Computed values

According to hybrid DFT (HSE06), Co on the Li site in Li5TaO5 (C2/m, #12) (site 4i at 0.29 0 0.15) has a (3+/2+) charge transition level above the VBM of 0.31 eV, a (3+/2+) charge transition level below the CBM of 5.05 eV, a (2+/1+) charge transition level above the VBM of 1.61 eV, a (2+/1+) charge transition level below the CBM of 3.75 eV, a (1+/0) charge transition level above the VBM of 4.19 eV and a (1+/0) charge transition level below the CBM of 1.18 eV. According to r2SCAN + spin-orbit coupling, CrPd4PtP (P4/mmm, #123) has an orbital magnetic moment of chromium with spins along c of 0.056 μB, an orbital magnetic moment of platinum with spins along c of -0.079 μB, an orbital magnetic moment of phosphorus with spins along c of 0.000 μB, a platinum orbital moment m_orb for S ∥ a of -0.047 μB and a phosphorus orbital moment m_orb for S ∥ a of 0.002 μB. At the rigid-ion Morse (force field) level, Mg4SnGeO8 (F-43m) shows a mean atomic volume of 11.0 Å3/atom. At the r2SCAN+rVV10 level, C6H10FNO4 (P-1, #2) shows a m_e* of 6.80 m_0. According to DFT (r2SCAN), AcGaRuO6 (P-31c) has an energy separation to the next valence band of the same spin of 0.00 eV. According to GW (G0W0 from r2SCAN), Sr2CdH6 (Fm-3m, #225) (on the lattice of Ba2CdH6) has a theoretical bandgap energy of 2.82 eV. At the DFT (r2SCAN) level, Na2Rh3O6 (C2/m) shows a product of resistivity and electron mean free path along the least favourable axis of 466 ×10⁻¹⁶ Ω m² and a transport spin polarization of -98 %. At the DFT (PBEsol) level, TaZr2TiN4 (Pmm2, #25) shows a theoretical bandgap energy of 0.00 eV. At the r2SCAN+U+rVV10 level, KVCl5 (Imm2, #44) shows an unsigned quadrupole coupling constant (QCC) of V of 10.2 MHz and a highest V NQR frequency of 2.05 MHz. According to DFT (r2SCAN), WCoRu2 (P4/mmm, #123) has an average volume of tungsten atoms by Bader partitioning of 13.3 Å³, an average volume of cobalt atoms by Bader partitioning of 10.8 Å³ and an average volume of ruthenium atoms by Bader partitioning of 14.5 Å³. According to hybrid DFT (HSE06), Tl3SrNi2F9 (P-3m1, #164) has a maximum absolute site-projected moment within Ni spheres of 1.75 μB. According to DFT (r2SCAN), EuCd (Pm-3m, #221) has a compression modulus of 34 GPa.